First-principles data

With PBE+U, we obtain for SrGd2Rh8B6 in Fmmm a volume of the unit cell of 938.4 Å³, a number of formula units Z of 4 and a volume per atom of 13.80 Å³.
With r2SCAN+rVV10, we obtain for Si2B11As in Cm a volume of the unit cell (Z = 2) of 275.2 Å³.
With DFT (LDA), we obtain for Fe3MnPtNi in P3m1 a volume of the unit cell (6 atoms) of 68.15 Å³.
Calculations on Ga36AsN35 in Pm with DFT-r2SCAN yield a volume of the unit cell of 836.6 Å³, a number of formula units Z of 1 and a volume per atom of 11.62 Å³.